DFT results

Calculations on cubic SrPd$_2$ (110) on cubic Rb$_2$Se (110), lattice match 2 with r²SCAN+rVV10 with HSE06 band edges (remark: this method failed a lab check: a barrier's change between two metals on one substrate) yield a Schottky barrier Φ$_n$ of 0.183 eV and a Schottky barrier Φ$_p$ of 2.45 eV. With r²SCAN with HSE06 band edges, we obtain for Rh2Sn on H-terminated diamond(001) (remark: this method failed its lab check) a Schottky barrier Φ$_n$ of 4.92 eV and a Schottky barrier Φ$_p$ of 0.37 eV. Calculations on a-ScO$_{1.29}$N$_{0.14}$ on a 1L-MoS$_2$ substrate with r²SCAN with hybrid band edges (remark: a learned potential made the glass; this method failed its lab check) yield an electron tunneling barrier of 2.758 eV and a hole tunneling barrier of 0.209 eV. With r²SCAN+rVV10 with HSE06 band edges, we obtain for hexagonal NbSi$_2$ (0001) on tetragonal BaSrTi$_2$O$_6$ (110) [perovskite (100)] (remark: this method failed a lab check: a barrier's change between two metals on one substrate) a Schottky barrier Φ$_n$ of 0.47 eV and a Schottky barrier Φ$_p$ of 2.84 eV. With r²SCAN+rVV10 with HSE06 band edges, we obtain for cubic Co$_2$MnSi (110) on orthorhombic Sb$_2$S$_3$ (100) (remark: this method failed a lab check: a barrier's change between two metals on one substrate) a Schottky barrier Φ$_n$ of 0.524 eV and a Schottky barrier Φ$_p$ of 1.26 eV. With r²SCAN+rVV10 with HSE06 band edges, we obtain for orthorhombic PtGe (001) on pyroxene-type BiGaO$_3$ (001) (remark: this method failed a lab check: a barrier's change between two metals on one substrate) a Schottky barrier Φ$_n$ of 0.27 eV and a Schottky barrier Φ$_p$ of 2.67 eV. Calculations on orthorhombic Cu$_2$SnTe$_3$ (010) on high-temperature BaSiO$_3$ (001) with r²SCAN+rVV10 with HSE06 band edges (remark: this method failed a lab check: a barrier's change between two metals on one substrate) yield a Schottky barrier Φ$_n$ of 3.15 eV and a Schottky barrier Φ$_p$ of 3.31 eV. With r²SCAN with HSE06 band edges, we obtain for the ZrRu/AlN (10-10) interface (remark: this method failed its lab check) a Schottky barrier Φ$_n$ of 2.16 eV and a Schottky barrier Φ$_p$ of 3.44 eV. With r²SCAN+rVV10 with HSE06 band edges, we obtain for cubic Fe (100) on B1 MgO (100) (remark: this method failed a lab check: a barrier's change between two metals on one substrate) a Schottky barrier Φ$_n$ of 2.21 eV and a Schottky barrier Φ$_p$ of 4.48 eV. In experiments on Fe on MgO, the Schottky barrier for electrons is 3.83 eV (from measured valence offset and MgO gap 7.83 eV, XPS core-level) and the Schottky barrier for holes is 4 eV (insulating MgO film, Fermi level to MgO valence band, XPS core-level). With r²SCAN+rVV10 with HSE06 band edges, we obtain for monolayer PtTe2 on Sb(01-12) (remark: this method failed a lab check: a barrier's change between two contacts, against spectra) a Schottky barrier Φ$_n$ of 0.544 eV and a Schottky barrier Φ$_p$ of 0.107 eV. With r²SCAN+rVV10 with HSE06 band edges, we obtain for monolayer PtSe2 on Bi(0001) (remark: this method failed a lab check: a barrier's change between two contacts, against spectra) a Schottky barrier Φ$_n$ of 0.401 eV and a Schottky barrier Φ$_p$ of 1.34 eV. With r²SCAN+rVV10 with HSE06 band edges, we obtain for 1L-MoSSe (Se side down) contacted by Mo (111) (remark: this method failed a lab check: a barrier's change between two contacts, against spectra) a Schottky barrier Φ$_n$ of 0.747 eV and a Schottky barrier Φ$_p$ of 1.20 eV. With r²SCAN+rVV10 with HSE06 band edges, we obtain for cubic ScSe (100) on orthorhombic Bi$_2$GeO$_5$ (100) (remark: this method failed a lab check: a barrier's change between two metals on one substrate) a Schottky barrier Φ$_n$ of 1.18 eV and a Schottky barrier Φ$_p$ of 2.35 eV. With r²SCAN with hybrid band edges, we obtain for amorphous Zn0.8Ta0.2O1.3 on monolayer WS2 (remark: a learned potential made the glass; this method failed its lab check) an electron tunneling barrier of 0.797 eV and a hole tunneling barrier of 1.379 eV. With r²SCAN+rVV10 with HSE06 band edges, we obtain for full-Heusler Co$_2$FeAl (111) on zinc-blende BN (110) (remark: this method failed a lab check: a barrier's change between two metals on one substrate) a Schottky barrier Φ$_n$ of 2.97 eV and a Schottky barrier Φ$_p$ of 2.82 eV. With r²SCAN+rVV10 with HSE06 band edges, we obtain for monoclinic NbAs$_2$ (001) on tetragonal InGaAs$_2$ (112) [zincblende (110)] (remark: this method failed a lab check: a barrier's change between two metals on one substrate) a Schottky barrier Φ$_n$ of 0.08 eV and a Schottky barrier Φ$_p$ of 0.48 eV.